crystal	method	remark	result
cubic CdSe(110)/Lu₂O₃(110) interface	r²SCAN+rVV10	-	work of separation 0.715 J/m²; shortest distance across 2.21 Å; interface dipole 1.80 eV
P63/mmc Ti2AlC(0001) on I4/mmm HfH2(101)	r²SCAN+rVV10	-	work of separation 3.39 J/m²; shortest distance across 1.96 Å; contact potential 1.01 eV
Hg₃S₂Cl₂(100)/TbNiSb(100) interface	r²SCAN+rVV10	-	work of separation 1.74 J/m²; shortest distance across 2.21 Å; interface dipole 0.74 eV
Ba₂HfS₄(001)/SnO₂(100) interface	r²SCAN+rVV10	-	work of separation 0.943 J/m²; shortest distance across 2.46 Å; interface dipole -2.75 eV
R-3c TeO3(01-12) on R-3m GaGeTe(0001)	r²SCAN+rVV10	-	work of separation 0.79 J/m²; shortest distance across 1.96 Å; interface dipole 3.84 eV
Mg(0001)/IrSi(010) interface	r²SCAN+rVV10	-	work of separation 3.00 J/m²; shortest distance across 2.57 Å; contact potential -1.16 eV
Cmcm CaAg(010) on Fm-3m ZrO2(111)	r²SCAN+rVV10	this method failed a lab check: work of separation	work of separation 0.87 J/m²
Pd₃Sn(100)/hexagonal Co(101̄0) interface	r²SCAN+rVV10	-	work of separation 3.76 J/m²; shortest distance across 2.33 Å; contact potential 0.183 eV
Cu₃Al(001)/Ni(111) interface	r²SCAN+rVV10	-	work of separation 3.89 J/m²; shortest distance across 2.36 Å; contact potential -0.47 eV
InGaO₃(0001)/ZrSiO₄(100) interface	r²SCAN+rVV10	-	work of separation 1.36 J/m²; shortest distance across 1.87 Å; interface dipole -1.40 eV
Ga₂AsP(001) [zincblende (100)]/K₂Se₃(010) interface	r²SCAN+rVV10	-	work of separation 0.67 J/m²; shortest distance across 2.29 Å; interface dipole -0.16 eV
LiF(100)/ScNiSb(100) interface	r²SCAN+rVV10	-	work of separation 0.460 J/m²; shortest distance across 2.11 Å; interface dipole -1.52 eV
Nb₃B₂(110)/InGaSb₂(100) [zincblende (110)] interface	r²SCAN+rVV10	this method failed a lab check: work of separation	work of separation 2.45 J/m²
R-3m AgInO2(01-12) on F-43m BP(110)	r²SCAN+rVV10	-	work of separation 1.73 J/m²; shortest distance across 1.49 Å; interface dipole -0.81 eV
Cu₂ZnSiS₄(010)/cubic GeTe(111) interface	r²SCAN+rVV10	-	work of separation 0.367 J/m²; shortest distance across 2.42 Å; interface dipole 0.0464 eV
LaPb₃(110)/Ge(110) interface, coincidence cell 2	r²SCAN+rVV10	this method failed a lab check: work of separation	work of separation 1.55 J/m²
BP(110)/RbIO₃(112̄0) interface	r²SCAN+rVV10	-	work of separation 0.864 J/m²; shortest distance across 1.52 Å; interface dipole -0.603 eV
ThN(110)/CoSi(110) interface, coincidence cell 4	r²SCAN+rVV10	-	work of separation 2.46 J/m²; shortest distance across 1.81 Å; contact potential -2.11 eV
Im-3m Fe(110) on Pnma HfSi(001)	r²SCAN+rVV10	-	work of separation 3.50 J/m²; shortest distance across 2.27 Å; contact potential 1.16 eV
CdP₂(100)/Ge(110) interface	r²SCAN+rVV10	-	work of separation 1.12 J/m²; shortest distance across 2.42 Å; interface dipole -0.738 eV
HfTe₂(0001)/CaZn₂P₂(0001) interface	r²SCAN+rVV10	this method failed a lab check: work of separation	work of separation 0.547 J/m²
P63mc ZnO(10-10) on Pna21 BeSiN2(010)	r²SCAN+rVV10	-	work of separation 2.41 J/m²; shortest distance across 1.71 Å; interface dipole -0.830 eV
YB₆(111)/YPt₃(111) interface	r²SCAN+rVV10	-	work of separation 4.37 J/m²; shortest distance across 2.23 Å; contact potential -0.171 eV
P-3m1 Sc2C(01-11) on P42/mnm SnO2(100)	r²SCAN+rVV10	this method failed a lab check: work of separation	work of separation 4.43 J/m²
TiN(100)/LaZn(100) interface	r²SCAN+rVV10	-	work of separation 1.64 J/m²; shortest distance across 1.98 Å; contact potential -1.33 eV
SiS₂(010)/La₂O₂Se(011̄1) interface	r²SCAN+rVV10	-	work of separation 0.31 J/m²; shortest distance across 3.20 Å; interface dipole -0.29 eV
ThS₂(100)/InP(100) interface, coincidence cell 4	r²SCAN+rVV10	-	work of separation 0.899 J/m²; shortest distance across 2.21 Å; interface dipole 0.385 eV
NdS(100)/TiC(100) interface	r²SCAN+rVV10	-	work of separation 1.31 J/m²; shortest distance across 2.61 Å; contact potential -2.28 eV
TaB(010)/InGaP₂(112) [zincblende (110)] interface	r²SCAN+rVV10	this method failed a lab check: work of separation	work of separation 3.45 J/m²
BeP₂(110)/Y₂Si₂O₇(110) interface	r²SCAN+rVV10	-	work of separation 0.869 J/m²; shortest distance across 1.59 Å; interface dipole 0.662 eV
hexagonal CdS(112̄0)/Sc₂Te₃(001) interface	r²SCAN+rVV10	-	work of separation 0.410 J/m²; shortest distance across 2.69 Å; interface dipole -0.0564 eV
film of NiAl(110) on Zr-ended aluminium diboride-structured ZrB₂(0001)	r²SCAN+rVV10	-	work of separation 3.96 J/m²; work of adhesion (at most twice the metal's surface energy) 3.96 J/m²; contact angle 11 degrees; spacing 2.44 Å